Computed values

r²SCAN run on Co5Si2B (space group I4/mcm) finished: largest atom-resolved magnetic moment = 1.44 μ_B, net magnetization = 0.76 T, modulus of the electron spin polarization P(EF) = 35 %, energy by which FM order is favored over the best competing order = 39 meV per magnetic atom